With PET-OMat-S (machine-learned potential), we obtain for CoPdNi4 intermetallic (P3m1, trigonal) a cell volume of 70.07 Å³, a number of formula units Z of 1 and a volume per atom of 11.68 Å³.
With optB88-vdW, we obtain for the magnesium zinc oxide MgZn3O4 (P3m1, trigonal) a unit cell volume of 97.67 Å³ and a number of formula units Z of 1.
Calculations on K3F2Br (Immm) with SG4 yield a unit cell volume (Z = 2) of 307.6 Å³.
Calculations on Be1 C1 N2 (I-4m2, tetragonal) with PBEsol yield a unit-cell volume of 75.24 Å³, a number of atoms in the cell of 8 and a volume per atom of 9.405 Å³.
Calculations on Re1 S2 Te2 W1 (Cm, monoclinic) with r2SCAN+D3(BJ)-ATM yield a unit cell volume (Z = 4) of 524.7 Å³.
Calculations on the calcium iridium germanide Ca2Ir2Ge (Immm, orthorhombic) with r2SCAN yield a conventional cell volume (10 atoms) of 203.9 Å³.
With PET-OMat-S (machine-learned potential), we obtain for MnCo2Sn3 intermetallic (Cmmm, orthorhombic) a cell volume (12 atoms) of 216.7 Å³ and a volume per atom of 18.06 Å³.
With r2SCAN, we obtain for the lutetium aluminum fluoride LuAlF6 (Pn-3, cubic) a unit cell volume (32 atoms) of 466.9 Å³.